Computed values

Within r2SCAN+rVV10, TaCu2Al5 (space group I4/mmm) is found to have a unit cell volume (Z = 2) of 228.5 Å³.
the W-Co compound WCo₅ (space group P-62m, no. 189) was studied in SevenNet-0 (machine-learned potential), where its unit-cell volume equals 67.98 Å³ and its number of atoms in the cell equals 6.
Within optB88-vdW, YGaO₂S (space group P4mm, no. 99) is found to have a unit-cell volume of 79.77 Å³ and a number of atoms in the cell of 5.
Within r2SCAN+D4, SbBO₃ (space group R3c, no. 161) is found to have a volume of the unit cell (hexagonal axes, 30 atoms) of 387.0 Å³.